| Formula | Space group | Theory | Mean Bader basin volume V_Bader of K [Å³] | Mean Bader basin volume V_Bader of Na [Å³] | Mean Bader basin volume V_Bader of Au [Å³] |
|---|---|---|---|---|---|
| KNa6Au4 | P-6m2, no. 187 | r²SCAN | 27.6 | 11.0 | 49.3 |